Compound; Space group; Case; Method; Strain along the (001) plane normal [%]
CaCoMnGe2; I-4m2; +1.5% biaxial strain in the (001) plane; PBEsol; -1.386